* CsPtTeO6 (P312): r2SCAN magnitude of the spin contribution to the platinum magnetic moment in the presence of SOC 0.29 Bohr magnetons, net spin moment with SOC 0.94 μB per formula unit
* BiAg₂RbCl₆ (R3, #146): r2SCAN+rVV10 Rb 4p orbital occupancy per atom 6.0, Rb 4p-band center vs. VBM (occupied states) -9.93 eV, Ag 4d orbital occupancy per atom 9.9, Ag 4d-band center vs. VBM (occupied states) -1.96 eV, Bi 6s orbital occupancy per atom 2.0, Bi 6s-band center vs. VBM (occupied states) -9.99 eV
* ZnMnSnSe4 (Imma): r2SCAN Sn 5p orbital occupancy per atom 2.0, Se 4p orbital occupancy per atom 4.8, centroid of the occupied Se 4p PDOS (E_F = 0) -3.20 eV
* Zr₈Sc (I4/mmm, #139): r2SCAN Sc 3d orbital occupancy per atom 1.7, centroid of the occupied Sc 3d PDOS (E_F = 0) -1.17 eV, Zr 4d orbital occupancy per atom 3.1, centroid of the occupied Zr 4d PDOS (E_F = 0) -1.36 eV